Computed values

Task: estimate the r²SCAN+rVV10 result for C18H24Cl2N4O2 in P-1.
Answer: abs(C_Q) for Cl 1.72 MHz and highest ν_NQR(Cl) 0.896 MHz

Q: What does PBEsol+DMFT give for TiP in Fm-3m (on the lattice of ScP)?
A: The highest long-lived on-site d-electron moment in the paramagnetic (PM) phase is 0.237 μB, the instantaneous d-shell moment (maximum over sites) is 1.612 μB and the quasiparticle mass renormalization is 1.285.

Task: estimate the r2SCAN meta-GGA result for alpha-GdC2.
Answer: G 45.4 GPa, elastic modulus (E) 120 GPa, negative ratio of transverse to axial strain 0.32, crystal density 6.93 g/cm³, bulk modulus of elasticity 109 GPa and universal anisotropy 8.5
Measurements on it find a density of 6.939 g/cm³ (X-ray).

Q: What does r²SCAN with HSE06 band edges give for interstitial O in P4ON6 in Pnnm?
A: The ZPL energy for electron capture by the 0 charge state is 3.69 eV and the classical NMP barrier (e⁻ capture, initial charge state 0) is 0.00 eV.

Q: What does DFT (PBEsol) give for TaNbAl in I4mm?
A: The Debye temperature Θ_D from the average sound velocity is 317.7 K.

Q: What does r2SCAN meta-GGA give for K4SnO4 in P-1?
A: The G is 16 GPa and the elastic modulus (E) is 41 GPa.

Task: estimate the r²SCAN+rVV10 result for KEuHgBi in F-43m.
Answer: E_f -0.68 eV per atom

Q: What does r2SCAN meta-GGA give for LaFe2Al2B in P4/mmm?
A: The real part of the dielectric constant at a wavelength of 633 nm is 2.9 and the Im(ε) at 633 nm is 14.

Task: estimate the HSE06 hybrid DFT result for an isolated sheet of Nb2S3Te (-0.8% uniaxial strain along a shortest lattice vector).
Answer: calculated band gap E_g 0.00 eV

Task: estimate the r2SCAN meta-GGA result for W2MoCoB3 in Cmcm.
Answer: density of states at the Fermi level with spin-orbit coupling 0.41 per eV per atom

Task: estimate the r2SCAN meta-GGA result for MgHfNiCu in F-43m.
Answer: calculated band gap E_g 0.00 eV

Task: estimate the r2SCAN meta-GGA result for Hf5PdSb3 in P63/mcm.
Answer: number of 5p electrons per antimony atom in filled states 3.5 and Sb 5p-band center vs. E_F (occupied states) -4.05 eV

Task: estimate the DFT (PBEsol) result for ScAl2Ge2 in P-3m1.
Answer: E_f -0.36 eV per atom

Task: estimate the r²SCAN+rVV10 result for SrSn2Se4 in Cmcm.
Answer: real part of the dielectric constant at a wavelength of 633 nm 11 and Im(ε) at 633 nm 5.2

Task: estimate the r2SCAN meta-GGA result for ZnGe2F6 in C2/c.
Answer: ⟨V_Bader⟩(Zn) 8.8 Å3, ⟨V_Bader⟩(Ge) 17.8 Å3 and ⟨V_Bader⟩(F) 14.6 Å3

Task: estimate the r²SCAN+rVV10 and HSE06 result for Pb2Cu(OH)4Cl2 in P4mm.
Answer: ω_LO,max 3652 cm⁻¹

Q: What does HSE06 hybrid DFT give for Cr substituting for Ge in Ni2Ge in P63/mmc (16.7% Cr)?
A: The spin polarisation of the electronic states near the Fermi level is 5.20 % and the largest atomic spin magnetic moment is 3.553 μB.

Task: estimate the r²SCAN+U result for SnMoF6 in C2/m.
Answer: E_f -2.56 eV per atom

Q: What does r2SCAN meta-GGA give for a (110)-oriented surface of Sc4Ag3Zn3 in P4/mmm?
A: The WF is 3.99 eV.

Q: What does r2SCAN meta-GGA give for Zr2Pd2Cu in P4/mbm?
A: The unscreened free-carrier plasma energy ħω_p is 3.86 eV, the minimum principal-axis bare plasma energy ħω_p,min is 3.61 eV, the lowest plasmon energy ħω_pl is 12.55 eV, the α_s (opaque sample) is 43 %, the luminous transmittance T_lum for a 10 nm thin film is 25 % and the width of the hyperbolic frequency range is 0.00 eV.

Q: What does HSE06 hybrid DFT give for K3PtHS2O6Cl2 in Cmc21?
A: The calculated smallest direct gap is 4.61 eV, the calculated fundamental gap including spin–orbit effects is 4.46 eV and the calculated direct band gap with SOC is 4.47 eV.

Task: estimate the HSEsol result for ilmenite-type CaSnO3.
Answer: E_f -2.39 eV per atom

Q: What does r2SCAN meta-GGA give for HfTiZn2 in Fm-3m?
A: The Ti-site μ_spin magnitude (incl. SOC) is 0.38 μB.

Q: What does DFT (PBEsol) give for Fe2Pd3Cu in P4/mmm (on the lattice of Fe2Pd3Au) (remark: without LO-TO splitting)?
A: The highest optical phonon frequency at Γ is 221 cm⁻¹.